{"formula": "Ti4AlGeC2", "sg": "P-6m2, no. 187", "xc": "PET-OMat-S (machine-learned potential)", "lowest optical phonon at the zone centre (negative if imaginary) [cm⁻¹]": 99.32}
{"formula": "Hf9W4Se", "sg": "P63/mmc, no. 194", "case": "migration of the Se vacancy, path: the easiest", "xc": "r2SCAN on a learned potential's paths", "migration barrier [eV]": 4.23}
{"formula": "C8H12F6N3P", "sg": "P-1, no. 2", "xc": "r2SCAN+rVV10", "electron effective mass [m_e]": 7.70}
{"formula": "Ba4MnGa2S6F4", "sg": "Cmce, no. 64", "case": "(201) surface plane, terminated by S over Ga, from the bulk band edges", "xc": "HSE06", "surface electron affinity [eV]": 1.40}
{"formula": "TiNbVAl", "sg": "F-43m, no. 216", "xc": "r2SCAN", "bulk modulus [GPa]": 131}
{"formula": "CaGeAs2O8", "sg": "C2/m, no. 12", "xc": "r2SCAN", "elastic Debye temperature [K]": 502.4}
{"formula": "osmium tetroxide", "sg": "C2/c, no. 15", "xc": "optB88-vdW", "formation energy [eV/atom]": -1.14, "experiment": "formation enthalpy -94.2 kcal/mol (yellow, 298 K)"}
{"formula": "Ca3In2O6", "sg": "Pmc21, no. 26", "xc": "r2SCAN", "largest longitudinal e [C/m²]": 0.98, "largest longitudinal d [pC/N]": 6.8, "largest shear d [pC/N]": 6.9, "size of hydrostatic d [pC/N]": 4.5, "largest longitudinal g [mV m/N]": 38.9, "largest thickness coupling k2 [%]": 3.2}
{"formula": "cubic dysprosium oxide", "case": "H_O defect", "xc": "r2SCAN with HSE06 band edges", "unpaired electrons (charge +1)": 0.00, "unpaired electrons (charge 0)": 1, "unpaired electrons (charge -1)": 0.00}
{"formula": "CaPuO2I", "sg": "P21/m, no. 11", "xc": "r2SCAN", "nearest neighbours (Pu–O) [Å]": 2.17, "nearest neighbours (Ca–O) [Å]": 2.28, "nearest neighbours (Ca–I) [Å]": 3.32}
{"formula": "Cd3Zn4Se7", "sg": "R3m", "case": "-1% biaxial strain in the (0001) plane", "xc": "MACE-MPA-0+D3(BJ) (machine-learned potential)", "volume [Å³/atom]": 25.0}
{"formula": "amorphous Si0.9Ho0.1O1.95 deposited on GaN", "xc": "r2SCAN with hybrid band edges", "remark": "a learned potential made the glass; 4f levels left out", "hole barrier [eV]": 2.001}